Calculated properties

Crystal & Symmetry & Method & Remark & Energy of mixing ΔE$_{mix}$ (reference states: GeAs and SnAs, both in space group C2/m) [meV per atom] \\
\hline
ordered Sn$_{0.5}$Ge$_{0.5}$As & #8 & r2SCAN+rVV10 & doubtful: it includes the strain energy of another functional's geometry & 16.35 \\